tetragonal NdNiGe₃ (I4mm) by r2SCAN meta-GGA (remark: 4f moments left out) → net spin moment 0.00 Bohr magnetons per atom
BiSc2IrO8 (Cmmm), at 300 K by r2SCAN meta-GGA → Λ_median of heat-carrying phonons 63 nm, median vg (heat carriers) 3.3 km/s, median phonon lifetime (heat-carrying modes) 19 ps
monoclinic NaYP₂O₇ (P2₁) by r2SCAN meta-GGA → electron density-of-states effective mass 0.55 m0, effective density of states for electrons at room temperature 1e+19 per cm³, spacing of the two lowest CBs 0.75 eV, effective hole mass 5.7 m0, density-of-states mass md* for holes 9.2 m0, valence band effective density of states Nv at room temperature 7e+20 per cm³
hexagonal Sn₂CGe (P6₃mc), -3.6% (101̄0) biaxial strain, out-of-plane dimension fixed by r2SCAN meta-GGA (remark: without LO-TO splitting) → maximum zone-center phonon frequency (no LO-TO splitting) 594 cm-1